RhGeSbO6 in P-31c by DFT-HSE06 -> calculated band gap 2.80 eV
CaLaPdAu, thin film exposing the (110) face, about 10 Å thick, with Ni for the outermost Au by DFT-HSE06 -> calculated band gap 0.00 eV
Cd2Mg2SeTe3 in P3m1 by DFT-HSE06 -> calculated band gap 2.02 eV
NiAl2Cr3S8 in R3m by DFT-HSE06 -> calculated band gap 1.57 eV
Sr2Ag7In in P-4m2 by DFT-r2SCAN -> calculated band gap 0.00 eV
Ba2ScZrO6 in C2/m, on the lattice of Ba2YZrO6 by DFT-HSE06 -> calculated band gap 0.00 eV
La3Mg4Lu in P4/mmm by DFT-PBEsol -> calculated band gap 0.00 eV
MgYNi2Si2 in P-3m1 by DFT-PBEsol -> calculated band gap 0.00 eV
Ni2Zn2Ge(10-10) surface in P-3m1, 6.8 Å film by DFT-HSE06 -> calculated band gap 0.00 eV
CdVO3 in Pnma by DFT-HSE06 -> calculated band gap 2.82 eV
PaSc3Ru3 in R3m by DFT-r2SCAN -> calculated band gap 0.00 eV
CsNpBr4 in Cmcm by r2SCAN+U -> calculated band gap 2.67 eV
Sc2CoIrGa4 in Amm2 by DFT-r2SCAN -> calculated band gap 0.00 eV
FeN2F2 in C2/m by DFT-HSE06 -> calculated band gap 4.24 eV
GeSi5 in P3m1, -0.75% biaxial strain in the (0001) plane by DFT-HSE06 -> calculated band gap 1.06 eV
CuZnBi(110) surface in F-43m, 4.4 Å film by DFT-PBEsol -> calculated band gap 0.00 eV
K2Na(O2)4 in P-1 by DFT-HSE06 -> calculated band gap 0.63 eV
GaAl5N6 in P31m by DFT (LDA) -> calculated band gap 3.88 eV
ScInS2(11-20) surface in R-3m, 7.4 Å film by DFT-HSE06 -> calculated band gap 1.69 eV
KTlO2(11-20) surface in R-3m, 8.6 Å film by DFT-HSE06 -> calculated band gap 2.52 eV
ScSb3Se4Te2 in Cm by B3LYP -> calculated band gap 1.19 eV
Y2Ni2B2CN in P4mm by DFT-r2SCAN -> calculated band gap 0.00 eV
SrMn(SeO4)2 in R-3 by DFT-HSE06 -> calculated band gap 3.92 eV
tungsten(VI) sulfide in P6/mmm by DFT-HSE06 -> calculated band gap 0.00 eV
Cs2RbTlPd2S4 in Cm, +1.12% shear strain between [001] and [010] by DD-RSH-CAM -> calculated band gap 2.73 eV
ScNb4S8 in P63/mmc by DFT-HSE06 -> calculated band gap 0.00 eV
CdH12TeO9 in R3, at 4.5 GPa by DFT-HSE06 -> calculated band gap 5.86 eV
SnVO4 in Cmmm by DFT-HSE06 -> calculated band gap 2.74 eV
α-TeVO4 in P21/c, +1% biaxial strain in the (100) plane by DFT-r2SCAN -> calculated band gap 0.87 eV
Ta4AuZnC2 in P-6m2 by DFT-r2SCAN -> calculated band gap 0.00 eV
GaAlB2N4 in Pm by DFT-r2SCAN -> calculated band gap 4.47 eV
AgCuCd2F8 in P-1 by DFT-r2SCAN -> calculated band gap 1.09 eV